Computed values

1. MoNiTiW (F-43m): DFT (PBE) unit cell volume 237.1 Å³, number of atoms in the cell 16, volume per atom 14.82 Å³
2. GaBNAs (Cmm2): r2SCAN+D3(BJ) unit cell volume 140.6 Å³, number of atoms in the cell 8